* chalcopyrite CuFeS$_2$: r²SCAN Néel transition temperature 718 K, mean-field ordering temperature 1130 K, Weiss constant θ -1130 K, energy width of the spin-wave spectrum 150 meV, spin-wave velocity v$_{sw}$ (maximum) 60 km s⁻¹, slowest magnon speed 35 km s⁻¹ [experiment: Néel temperature = 825 K (chalcopyrite)]
* MgVTeO$_6$ in #163: r²SCAN in-plane (ab) hole effective mass 5.0 m_0, hole effective mass along the c axis 14 m_0
* Ba$_2$GeAs$_2$ in #14, H at an interstitial site: r2SCAN+rVV10 with HSE06 band edges E$_{ZPL}$ (electron capture, initial charge +1) 0.54 eV, lattice relaxation energy for electron capture by the +1 charge state 0.47 eV
* HgZnTe$_2$ in #115, temperature: 300 K: r2SCAN+rVV10 phonon frequency below which 50% of the heat is carried for a grain size of 100 nm 41 cm^-1, phonon frequency below which 90% of the heat is carried for a grain size of 100 nm 83 cm^-1
* TaSn in I4/mmm: vdW-DF3-opt1 electronic density of states near the Fermi level (within about 0.4 eV) 0.705 states/eV per atom
* PdNi4Cu4 in I4/mmm, (100) surface, 7.6 Å film: HISS (remark: doubtful) work function 4.21 eV
* wurtzite CuI in P63mc: HSE computed minimum direct band gap 2.71 eV [experiment: CuI (F-43m): band gap = 2.95 eV (298 K)]
* FeAsO4 in Pmn21, Sn substituting for Fe, 1 in 4: vdW-DF2 (remark: not the ground state) net spin magnetic moment per cell 14 μ_B, largest atomic spin magnetic moment 3.869 μ_B
* K$_2$P$_3$ in #69: r2SCAN+rVV10 energy separation ΔE to the next valence band 0.76 eV
* C$_{10}$H$_8$FNO$_2$S in #2: r2SCAN+rVV10 shifted to the HSE06 gap index of refraction at 25° to the a-axis for a wavelength of 589 nm 1.59, 589 nm refractive index along an indicatrix axis inclined at 26° to b 1.82, principal index of refraction at λ = 589 nm with vibration direction 47° from c 1.90
* amorphous Ge$_{28}$Si$_{20}$Te$_{52}$ (at.%): HSE (remark: a learned potential made the glass) computed E$_{gap}$ (excl. tail states) 1.487 eV
* Pa(SeO$_3$)$_2$F in #15: r²SCAN average Bader volume per Pa atom 15.3 Å^3, average Bader volume per Se atom 16.1 Å^3, average Bader volume per O atom 16.3 Å^3, average Bader volume per F atom 15.6 Å^3
* ZrCoH$_3$ in #63: r²SCAN plasma frequency ω$_p$ 2.04 eV, v$_F$,rms 2.51 ×10⁵ m/s, figure of merit ρ$_{0λ}$ 34.7 ×10⁻¹⁶ Ω m², minimum plasma energy ħω_p 1.69 eV, largest principal plasma frequency 2.37 eV, resistivity–mean free path product along the best axis 25.5 ×10⁻¹⁶ Ω m²
* ScOsO$_4$ in #109: r²SCAN K$_0$ 219 GPa
* L12-ordered CoPt$_3$, uniaxial strain ε = -0.75% along [110]: PBEsol+DMFT long-time d-shell moment in the paramagnet (maximum over sites) 1.729 μ_B, max. instantaneous d moment 1.964 μ_B, mass enhancement m*/m 3.865
* Bi4Ti3O12 in Pc, (010) surface, ending in 2 O over 2 O and O: r²SCAN computed surface bandgap E$_g$ 2.78 eV
* CaPdAlGe in #160: r²SCAN electronic density of states near the Fermi level (within about 0.2 eV) 0.507 states/eV per atom, average Fermi velocity 5.194 10⁵ m/s
* Co4SiGe in P4/mmm: HSE (remark: doubtful: the run may have ended in a false, metastable or unconverged electronic or spin state) Γ-point frequency of the computational cell's topmost phonon branch 460.4 cm^-1
* AuAgIn in I4mm: HSE (remark: doubtful: it includes the strain energy of another functional's geometry) ΔE$_f$ -0.06 eV/atom
* eldfellite (NaFe(SO$_4$)$_2$): r2SCAN+U conduction-band effective mass along the bc-plane normal 24 m_0
* MnPdZn$_2$ in #139: r2SCAN + SOC μ$_{orb}$ of Pd (spins ∥ a) 0.002 μ_B, palladium orbital moment m$_{orb}$ for S ∥ c 0.003 μ_B
* BaP in #61: r2SCAN+rVV10 first-order pressure coefficient of the electronic gap -50.1 meV/GPa, computed dE_g/d ln V 1.93 eV, computed slope of the minimum direct gap vs. ln(V/V$_0$) 1.47 eV, incompressibility K 38.5 GPa
* IrRe/a-HfO$_2$: r2SCAN with HSE06 band edges (remark: a learned potential made the glass; doubtful) p-SBH 3.33 eV
* Mg$_3$In$_3$Sn$_2$ in #47: r²SCAN K$_0$ 47 GPa